Simulation summary

formula, symmetry, system, theory, result
S3Se2TeZn6, "P3m1, trigonal", -, HSEsol+SOC, lowest optical phonon frequency at Γ (imaginary shown as negative) 32.68 cm^-1
C3Mo2W, "Amm2, orthorhombic", -, GGA-PBEsol, lowest optical phonon frequency at Γ (imaginary shown as negative) 160.9 cm^-1; λ 0.168; electronic mean free path ℓ at 300 K 22.70 nm
BNiRh2Y, "P4/mmm, tetragonal", -2% uniaxial strain along [100], GGA-PBEsol, lowest optical phonon frequency at Γ (imaginary shown as negative) 88.44 cm^-1
Al2Co2Si, "P-3m1, trigonal", -, HSE, lowest optical phonon frequency at Γ (imaginary shown as negative) 242.2 cm^-1
Mg3Rh2Sc3, "P-62m, hexagonal", -, HSE, lowest optical phonon frequency at Γ (imaginary shown as negative) 84.49 cm^-1
Ga2V2Y, "I4/mmm, tetragonal", at 15 GPa, PET-OMat-S (machine-learned potential), lowest optical phonon frequency at Γ (imaginary shown as negative) 166.1 cm^-1
P4Sc3V, "P3m1, trigonal", -, r²SCAN, lowest optical phonon frequency at Γ (imaginary shown as negative) 120.1 cm^-1
AgAl4Cu, "P4/mcc, tetragonal", -, r²SCAN, lowest optical phonon frequency at Γ (imaginary shown as negative) 60.36 cm^-1
F2Sr2Te2Zn, "P-4m2, tetragonal", "+3.6% biaxial strain in the (100) plane, other dimensions held", GGA-PBEsol, lowest optical phonon frequency at Γ (imaginary shown as negative) 55.22 cm^-1; average high-frequency dielectric constant 5.812; n_∞ (orientational average) 2.411
MgO4Se, "I-4, tetragonal", -1.5% biaxial strain in the (001) plane, r²SCAN, lowest optical phonon frequency at Γ (imaginary shown as negative) 100.6 cm^-1; average high-frequency dielectric constant 2.124; n_∞ (orientational average) 1.457; birefringence Δn (n_e − n_o) 0.008
RbAlIn2Cl6, R3, -, GGA-PBEsol, lowest optical phonon frequency at Γ (imaginary shown as negative) 39.43 cm^-1; average high-frequency dielectric constant 3.462; n_∞ (orientational average) 1.861; birefringence Δn (n_e − n_o) -0.034
CsFH, "C2/m, monoclinic", at 1.5 GPa, r²SCAN, lowest optical phonon frequency at Γ (imaginary shown as negative) 34.02 cm^-1; average high-frequency dielectric constant 2.239; n_∞ (orientational average) 1.496
delafossite ScCuO2, R-3m, -, GGA-PBEsol, lowest optical phonon frequency at Γ (imaginary shown as negative) 131.6 cm^-1; average high-frequency dielectric constant 6.066; n_∞ (orientational average) 2.463; birefringence Δn (n_e − n_o) -0.165
GaAl3N2Sb2, Cmm2, -, GGA-PBEsol, lowest optical phonon frequency at Γ (imaginary shown as negative) -86.78 cm^-1
O2Pb, "I4/m, tetragonal", -1.5% uniaxial strain along [110], r²SCAN, lowest optical phonon frequency at Γ (imaginary shown as negative) 47.41 cm^-1
BaPdSi2Sn, "I4mm, tetragonal", -, HSE, lowest optical phonon frequency at Γ (imaginary shown as negative) 86.85 cm^-1
Mo8W, "I4/mmm, tetragonal", +3.6% biaxial strain in the (100) plane, r²SCAN, lowest optical phonon frequency at Γ (imaginary shown as negative) 109.2 cm^-1
Be6CdHgSe8, "F-43m, cubic", -, MACE-MPA-0 (machine-learned potential), lowest optical phonon frequency at Γ (imaginary shown as negative) 50.66 cm^-1
BiCu2LaO2Se2, "P4mm, tetragonal", -, DFT-LDA, lowest optical phonon frequency at Γ (imaginary shown as negative) 48.97 cm^-1
Ca3GaN, "Pm-3m, cubic", -, SevenNet-l3i5 (machine-learned potential), lowest optical phonon frequency at Γ (imaginary shown as negative) 103.7 cm^-1
AuHg2AlS4, I-42m, -, GGA-PBEsol, lowest optical phonon frequency at Γ (imaginary shown as negative) 11.91 cm^-1
N6Ta3TiV2, "P-6, hexagonal", -, GGA-PBEsol, lowest optical phonon frequency at Γ (imaginary shown as negative) 156.7 cm^-1; phonon resistivity ρ_ph perpendicular to c at T = 300 K 22.07 μΩ cm; c-axis ρ_e-ph at 300 K 21.39 μΩ cm; λ 0.237; electronic mean free path ℓ at 300 K 12.86 nm
AlAsHNa, "P6_3mc, hexagonal", -, PET-MAD-S 1.6 (machine-learned potential), lowest optical phonon frequency at Γ (imaginary shown as negative) 59.81 cm^-1
K3RbGe2As4, Cm, "+2% uniaxial strain along [100], other dimensions held", r²SCAN, lowest optical phonon frequency at Γ (imaginary shown as negative) 59.36 cm^-1